When rhombohedral BiIn2Zn (space group R3m, rhombohedral) is calculated with r²SCAN+rVV10, the cell volume (hexagonal axes, 12 atoms) is 312.0 Å³.
We ran SevenNet-0 (machine-learned potential) on trigonal Bi2LuK3O8 (space group P-3m1, trigonal) and found that its volume of the conventional unit cell (14 atoms) is 263.3 Å³ and its volume per atom is 18.81 Å³.
When fcc Ir (space group Fm-3m) is calculated with PBE, the volume of the conventional unit cell (4 atoms) is 57.49 Å³.
When trigonal BiIn5Pt3 (space group P3m1, trigonal) is calculated with r²SCAN+rVV10, the volume of the unit cell is 200.8 Å³ and the number of formula units Z is 1.
We ran PBEsol on cubic MnNiLa2S6 (space group Fm-3m, cubic) and found that its unit cell volume is 736.7 Å³ and its number of atoms in the cell is 40.
When orthorhombic Sn3InBa4 (space group Pmm2, orthorhombic) is calculated with r²SCAN, the unit cell volume is 324.3 Å³, the number of formula units Z is 1 and the volume per atom is 40.54 Å³.
When orthorhombic NbBa2N3 (space group Cmc21, orthorhombic) is calculated with r²SCAN, the cell volume V (Z = 4) is 506.4 Å³.
We ran PET-MAD-S 1.6 (machine-learned potential) on Ga7PAs6 (space group R3) and found that its unit cell volume (hexagonal axes, 42 atoms) is 941.8 Å³.